Computed values

crystal  space group  functional  lowest direct exciton energy (G0W0+BSE) [eV]
beta-GaS  P6₃/mmc  G0W0 with the Wannier-Mott model (from r2SCAN)  3.18